Calculations on K2TaSbO6 in P4/mmm with GGA-PBE yield a volume of the unit cell (10 atoms) of 130.0 Å³ and a volume per atom of 13.00 Å³.

Calculations on BrF5 (bromine pentafluoride) in P2_1/c with r2SCAN+rVV10 yield a volume of the conventional unit cell (24 atoms) of 331.7 Å³.

Calculations on ordered Sc0.125Al0.875N in P3m1 with r2SCAN meta-GGA yield a conventional cell volume of 173.8 Å³ and a number of atoms in the cell of 16.

With GGA-PBEsol, we obtain for Ca4AuZn in P4/mmm a volume of the unit cell (Z = 1) of 172.4 Å³.